Compound; Space group; System; Theory; Remark; Result
Sc₃CrO₆ (scandium chromium oxide); R-3; -; HSEsol; in its own antiferromagnetic order; magnetic moment 0.00 μB per atom
Rb₃CrF₇ (rubidium chromium fluoride); P4/mbm; (100) slab, terminated by Rb over F, from the bulk band edges; r2SCAN+U; -; surface IP 6.40 eV
LaAlSeS; Pm; -; mBEEF; -; enthalpy of formation -1.49 eV/atom
amorphous In₀.₅₁Ge₀.₂₂Si₀.₁₄Zn₀.₁₃O₁.₆₁₅; -; -; r2SCAN+rVV10; a learned potential made the glass; "Born effective charge averaged over Ge atoms 3.44 e; Born effective charge averaged over In atoms 3.26 e; Born effective charge averaged over O atoms -1.95 e; Born effective charge averaged over Si atoms 3.25 e; Born effective charge averaged over Zn atoms 2.16 e"
Ca4RhPt; C2/c; -; DFT-r2SCAN; -; "L* (CIELAB colour) 77; redness (a*) 0.00; b* coordinate in CIELAB colour space 9; C*ab 9"
Mg-Ti-Pt compound Mg₂Ti₂Pt₃; R3m; -; DFT-r2SCAN; -; "volume-specific absorption cross-section σ_abs/V of a small sphere in H₂O (400–700 nm) 18 μm²/μm³; volume-specific absorption cross-section σ_abs/V of a small sphere in H₂O (700–1350 nm) 3.7 μm²/μm³"
PdZrTe₂ (palladium zirconium telluride); P3m1; -; r2SCAN+rVV10; -; energy offset between the first and second valence bands 0.51 eV
GaAlN2; P3m1; -; DFT-r2SCAN; signs depend on the cell's orientation; "piezoelectric coefficient e15 -0.31 C/m²; piezoelectric coefficient e22 0.05 C/m²; piezoelectric coefficient e31 -0.49 C/m²; piezoelectric coefficient e33 1.03 C/m²"
Ta2Rh3Pd3; Pmmm; -; DFT-r2SCAN; -; "minimum tantalum–rhodium bond distance d_min 2.70 Å; minimum rhodium–palladium bond distance d_min 2.73 Å; shortest Pd–Pd bond length 2.74 Å"
SmAlO₃ perovskite; -; Al 2p core level, reference: aluminium, in space group 225; DFT-r2SCAN; -; "binding energy EB (E_VBM = 0) 71.67 eV; ΔBE -1.03 eV; ΔBE (initial-state contribution) -3.22 eV; final-state contribution to the core-level shift 2.19 eV"
Ca3UPu2N6; C2/m; -; DFT-r2SCAN; -; "U-projected spin moment magnitude from a calculation with spin-orbit coupling 0.91 μ_B; Pu-projected spin moment magnitude from a calculation with spin-orbit coupling 3.81 μ_B; net spin magnetisation including spin-orbit coupling 9.62 μB per formula unit"
C12H8Cl2N2Pb; C2/c; -; r2SCAN+rVV10; -; "energy above hull (E_hull) 183 meV atom⁻¹; cohesive energy per atom 5.22 eV/atom; density ρ 2.45 g/cm³; formation energy with SOC -0.144 eV/atom"
CuAlGeTe4; I-4; holes; HSE06 with spin–orbit coupling; -; "maximum power factor divided by relaxation time at 300 K 6.2 ×10¹⁰ W/(m K² s); maximum power factor divided by relaxation time at 600 K 22 ×10¹⁰ W/(m K² s); maximum power factor divided by relaxation time at 900 K 41 ×10¹⁰ W/(m K² s)"
amorphous Al₁₇B₁₉C₉Fe₅₅; -; -; DFT-r2SCAN; a learned potential made the glass; "density ρ 6.159 g/cm³; average CN 11.395; mean bond length ⟨d⟩ 2.433 Å; energy of formation ΔEf 0.051 eV/atom"
SnS₂ (tin sulfide); R-3m; -; r2SCAN+rVV10; -; "average Bader charge of Sn 1.69 e; average Bader charge of S -0.84 e"
ZrPtH (zirconium platinum hydride); P4/nmm; -; DFT-r2SCAN; -; electronic density of states at the Fermi level N(EF) 0.30 per eV per atom
NiTcI₆ (nickel technetium iodide); P-31m; -; r2SCAN+U+rVV10; -; "computed smallest valence-to-conduction band separation at the same k-point 0.91 eV; computed band gap with SOC 0.72 eV"
Mn-Pt compound MnPt₈; I4/mmm; -; DFT (LDA); -; magnetic moment 0.49 μB per atom
Sc-Cu-Au compound Sc₄Cu₃Au; Pmmm; -; DFT-r2SCAN; -; "average Bader charge of Sc 1.54 e; average Bader charge of Cu -1.42 e; average Bader charge of Au -1.88 e"
BaMnS₃ (barium manganese sulfide); P6₃/mmc; -; DFT-r2SCAN; -; computed bandgap 0.22 eV
Mo₂SeS₃; P3m1; -; r2SCAN with spin–orbit coupling; The undoped crystal's own electrons and holes change the coefficient by 10 μV/K or more up to 10¹⁹ per cm³ at 900 K, and the second set's often at heavier doping and lower temperature too. Those values hang on the gap, and on giving electrons and holes the same relaxation time. r2SCAN usually makes a gap too narrow. HSE06 gives these bands a gap of 1.16 eV; "electrical conductivity per relaxation time σ/τ of the undoped material at 600 K 0.0029 ×10¹⁸ per Ω m s; electrical conductivity per relaxation time σ/τ of the undoped material at 900 K 0.065 ×10¹⁸ per Ω m s"
YNbₓTa₁₋ₓO₄ (x = 0.5); C2/c; statistically disordered mixed crystal; DFT-r2SCAN; -; cell volume per atom 12.3 A^3/atom
Lu₂HfS₅ (lutetium hafnium sulfide); Cmcm; -; DFT-r2SCAN; -; enthalpy of formation -2.06 eV/atom
C₁₈H₁₃N₃; P-1; -; r2SCAN+rVV10; -; enthalpy of formation 0.05 eV/atom